Computed values

[r2SCAN+rVV10] K₂NaRhCl₆ (potassium sodium rhodium chloride) (P3̄m1, No. 164): magnitude of the Na quadrupole coupling constant = 1.30 MHz, highest Na NQR frequency = 0.648 MHz, electric field gradient Vzz at Rh = 0.81 ×10²¹ V/m², ηQ(Rh) = 0.00, electric field gradient Vzz at Cl = 17.8 ×10²¹ V/m², ηQ(Cl) = 0.04
[r2SCAN+rVV10] NH4(H3PO4)(H2PO4) (P21/c): ⟨V_Bader⟩(N) = 15.4 Å^3, ⟨V_Bader⟩(H) = 1.9 Å^3, ⟨V_Bader⟩(P) = 2.8 Å^3, ⟨V_Bader⟩(O) = 17.2 Å^3